Computed values

* TiPt5P [P4/mmm]: PBEsol+DMFT electronic heat capacity coefficient γ 11.158 mJ/(mol K²)
* NiBiTe [Pmn21]: PBEsol+DMFT electronic heat capacity coefficient γ 5.874 mJ/(mol K²)
* Ta3Cr [P4/mmm]: PBEsol+DMFT electronic heat capacity coefficient γ 14.320 mJ/(mol K²)
* ZrVS3Se [Pm]: PBEsol+DMFT electronic heat capacity coefficient γ 24.624 mJ/(mol K²)
* Y6MnAs2 [P-62m]: PBEsol+DMFT electronic heat capacity coefficient γ 33.147 mJ/(mol K²)
* NbZr2C2 [Immm]: PBEsol+DMFT electronic heat capacity coefficient γ 6.285 mJ/(mol K²)
* Cr2ZnGa [I4/mmm]: PBEsol+DMFT electronic heat capacity coefficient γ 7.972 mJ/(mol K²)
* Ti2Mn2Co2AlGe [P-4m2]: PBEsol+DMFT electronic heat capacity coefficient γ 48.968 mJ/(mol K²)